Calculated properties

Compound, Space group, Functional, Result, lab value
Ca2Fe2Si5O14(OH), No. 2, r2SCAN+U shifted to the HSE06 gap, "static refractive index n(0) 1.73; ε∞ 3.01; real refractive index (589 nm) 1.76; Δn(λ → ∞) 0.028; optical anisotropy Δn (589 nm) 0.047; E_onset (direct absorption, α = 1/μm) 1.57 eV", "refractive index 1.753 (babingtonite, at 589 nm, greatest principal value)"
Nb3SBrCl6, No. 156, r2SCAN+rVV10 shifted to the HSE06 gap, "static refractive index n(0) 2.53; ε∞ 6.40; real refractive index (589 nm) 2.25; Δn(λ → ∞) 0.388; optical anisotropy Δn (589 nm) 0.429; E_onset (direct absorption, α = 1/μm) 1.71 eV", -
LiAc3Mn2O9, No. 164, r2SCAN+U shifted to the HSE06 gap, static refractive index n(0) 2.26; ε∞ 5.10; real refractive index (589 nm) 2.34; Δn(λ → ∞) 0.009; optical anisotropy Δn (589 nm) 0.011; Abbe coefficient 21, -
BaCdGaF7, No. 15, r2SCAN shifted to the HSE06 gap, static refractive index n(0) 1.52; ε∞ 2.32; real refractive index (589 nm) 1.53; Δn(λ → ∞) 0.001; optical anisotropy Δn (589 nm) 0.001; Abbe coefficient 89, -
SrSiN2, P21/c, r2SCAN shifted to the HSE06 gap, static refractive index n(0) 2.07; ε∞ 4.28; real refractive index (589 nm) 2.12; Δn(λ → ∞) 0.015; optical anisotropy Δn (589 nm) 0.016; Abbe coefficient 31, -
Ag3UCl8, No. 21, r2SCAN+U shifted to the HSE06 gap, "static refractive index n(0) 1.91; ε∞ 3.66; real refractive index (589 nm) 2.03; Δn(λ → ∞) 0.021; optical anisotropy Δn (589 nm) 0.100; E_onset (direct absorption, α = 1/μm) 2.48 eV", -
ordered Cd0.5Zn0.5S2C2N2, No. 82, r2SCAN shifted to the HSE06 gap, static refractive index n(0) 1.89; ε∞ 3.56; real refractive index (589 nm) 1.94; Δn(λ → ∞) 0.132; optical anisotropy Δn (589 nm) 0.151; Abbe coefficient 23, -
Ag3Fe(AsO4)2, No. 12, r2SCAN+U shifted to the HSE06 gap, "static refractive index n(0) 2.04; ε∞ 4.18; real refractive index (589 nm) 2.13; Δn(λ → ∞) 0.031; optical anisotropy Δn (589 nm) 0.036; E_onset (direct absorption, α = 1/μm) 2.93 eV", -
Cs2PbI2Br2, I4/mmm, r2SCAN+rVV10 shifted to the HSE06 gap, "static refractive index n(0) 1.98; ε∞ 3.90; real refractive index (589 nm) 2.10; Δn(λ → ∞) 0.026; optical anisotropy Δn (589 nm) 0.009; E_onset (direct absorption, α = 1/μm) 2.67 eV", -
Cs2SbCl4F2, No. 2, r2SCAN+rVV10 shifted to the HSE06 gap, "static refractive index n(0) 2.09; ε∞ 4.37; real refractive index (589 nm) 1.66; Δn(λ → ∞) 0.911; optical anisotropy Δn (589 nm) 0.509; E_onset (direct absorption, α = 1/μm) 1.15 eV", -
C13H17BrO5S, P21, r2SCAN+rVV10 shifted to the HSE06 gap, static refractive index n(0) 1.68; ε∞ 2.83; real refractive index (589 nm) 1.71; Δn(λ → ∞) 0.124; optical anisotropy Δn (589 nm) 0.138; Abbe coefficient 35, -
Ba3Ga2N4, Pnna, r2SCAN shifted to the HSE06 gap, "static refractive index n(0) 2.45; ε∞ 5.99; real refractive index (589 nm) 2.60; Δn(λ → ∞) 0.070; optical anisotropy Δn (589 nm) 0.080; E_onset (direct absorption, α = 1/μm) 2.91 eV", -
KCrAlH6, No. 187, r2SCAN shifted to the HSE06 gap, "static refractive index n(0) 2.78; ε∞ 7.71; real refractive index (589 nm) 1.95; Δn(λ → ∞) 1.299; optical anisotropy Δn (589 nm) 0.211; E_onset (direct absorption, α = 1/μm) 1.26 eV", -
KMgPO4·6H2O, No. 31, r2SCAN+rVV10 shifted to the HSE06 gap, static refractive index n(0) 1.49; ε∞ 2.21; real refractive index (589 nm) 1.49; Δn(λ → ∞) 0.004; optical anisotropy Δn (589 nm) 0.004; Abbe coefficient 84, -
Bi3AsO7, No. 2, r2SCAN shifted to the HSE06 gap, static refractive index n(0) 2.29; ε∞ 5.25; real refractive index (589 nm) 2.38; Δn(λ → ∞) 0.092; optical anisotropy Δn (589 nm) 0.105; Abbe coefficient 20, -
Cs3Y2Br9, R-3c, r2SCAN+rVV10 shifted to the HSE06 gap, static refractive index n(0) 1.80; ε∞ 3.25; real refractive index (589 nm) 1.84; Δn(λ → ∞) 0.020; optical anisotropy Δn (589 nm) 0.023; Abbe coefficient 31, -
Cs3NbOS3, No. 160, r2SCAN+rVV10 shifted to the HSE06 gap, static refractive index n(0) 1.98; ε∞ 3.91; real refractive index (589 nm) 2.06; Δn(λ → ∞) 0.103; optical anisotropy Δn (589 nm) 0.146; Abbe coefficient 15, -
magnesium ferrite (MgFe2O4), No. 227, r2SCAN+U shifted to the HSE06 gap, "static refractive index n(0) 2.05; ε∞ 4.19; real refractive index (589 nm) 2.13; Abbe coefficient 16; E_onset (direct absorption, α = 1/μm) 3.13 eV; calculated optical absorption onset relative to Eg 0.20 eV", "refractive index 2.39 (magnesioferrite, at 589 nm)"
CsPbI2Cl, No. 123, r2SCAN shifted to the HSE06 gap + spin-orbit coupling, "static refractive index n(0) 2.37; ε∞ 5.64; real refractive index (589 nm) 2.69; Δn(λ → ∞) 0.438; optical anisotropy Δn (589 nm) 0.694; E_onset (direct absorption, α = 1/μm) 0.88 eV", -
CaAgF6, No. 2, r2SCAN shifted to the HSE06 gap, "static refractive index n(0) 2.09; ε∞ 4.35; real refractive index (589 nm) 3.01; Δn(λ → ∞) 0.720; optical anisotropy Δn (589 nm) 2.507; E_onset (direct absorption, α = 1/μm) 2.29 eV", -
LiIrTl2H6, P-3m1, r2SCAN shifted to the HSE06 gap, "static refractive index n(0) 2.36; ε∞ 5.57; real refractive index (589 nm) 2.50; Δn(λ → ∞) 0.127; optical anisotropy Δn (589 nm) 0.144; E_onset (direct absorption, α = 1/μm) 3.22 eV", -
Na2AmCl6, No. 136, r2SCAN+rVV10 shifted to the HSE06 gap, "static refractive index n(0) 1.82; ε∞ 3.31; real refractive index (589 nm) 1.92; Δn(λ → ∞) 0.068; optical anisotropy Δn (589 nm) 0.183; E_onset (direct absorption, α = 1/μm) 1.93 eV", -
Cd6NiO8, No. 225, r2SCAN+U shifted to the HSE06 gap, "static refractive index n(0) 2.29; ε∞ 5.26; real refractive index (589 nm) 2.48; E_onset (direct absorption, α = 1/μm) 2.47 eV; calculated optical absorption onset relative to Eg 0.74 eV; E_onset (direct absorption, α = 10/μm) 3.11 eV", -
CoGeO3, C2/c, r2SCAN+U shifted to the HSE06 gap, static refractive index n(0) 1.92; ε∞ 3.67; real refractive index (589 nm) 1.96; Δn(λ → ∞) 0.043; optical anisotropy Δn (589 nm) 0.045; Abbe coefficient 31, -
Na6Ni3MnSb2O12, No. 3, r2SCAN+U shifted to the HSE06 gap, static refractive index n(0) 1.84; ε∞ 3.38; real refractive index (589 nm) 1.87; Δn(λ → ∞) 0.089; optical anisotropy Δn (589 nm) 0.101; Abbe coefficient 33, -
Cr3(PO4)2, P21/c, r2SCAN+U shifted to the HSE06 gap, static refractive index n(0) 1.74; ε∞ 3.02; real refractive index (589 nm) 1.76; Δn(λ → ∞) 0.044; optical anisotropy Δn (589 nm) 0.047; Abbe coefficient 45, -
KIn4Br5, No. 87, r2SCAN+rVV10 shifted to the HSE06 gap, "static refractive index n(0) 2.28; ε∞ 5.22; real refractive index (589 nm) 2.59; Δn(λ → ∞) 0.061; optical anisotropy Δn (589 nm) 0.139; E_onset (direct absorption, α = 1/μm) 2.21 eV", -
Mg2(PO4)Cl, Pna21, r2SCAN shifted to the HSE06 gap, static refractive index n(0) 1.63; ε∞ 2.67; real refractive index (589 nm) 1.65; Δn(λ → ∞) 0.015; optical anisotropy Δn (589 nm) 0.015; Abbe coefficient 70, -
SrAlIO6, P-31c, r2SCAN shifted to the HSE06 gap, static refractive index n(0) 1.75; ε∞ 3.08; real refractive index (589 nm) 1.78; Δn(λ → ∞) 0.035; optical anisotropy Δn (589 nm) 0.039; Abbe coefficient 49, -
Ba3ZnO4, No. 167, r2SCAN shifted to the HSE06 gap, static refractive index n(0) 1.95; ε∞ 3.79; real refractive index (589 nm) 1.99; Δn(λ → ∞) 0.019; optical anisotropy Δn (589 nm) 0.018; Abbe coefficient 27, -
NiPd(BO3)2, No. 148, r2SCAN+U shifted to the HSE06 gap, static refractive index n(0) 2.41; ε∞ 5.79; real refractive index (589 nm) 2.61; Δn(λ → ∞) 0.240; optical anisotropy Δn (589 nm) 0.304; Abbe coefficient 7.8, -
C14H14N2S3, No. 2, r2SCAN+rVV10 shifted to the HSE06 gap, "static refractive index n(0) 1.96; ε∞ 3.84; real refractive index (589 nm) 2.10; Δn(λ → ∞) 0.541; optical anisotropy Δn (589 nm) 0.786; E_onset (direct absorption, α = 1/μm) 2.92 eV", -